Calculations on ζ-Mn2N [Pbcn] with DFT (r2SCAN) yield a total spin moment of 0.00 μB/formula unit.

Calculations on NaHg2 [P6/mmm] with DFT-PBE yield a net moment per formula unit of 0.00 μB.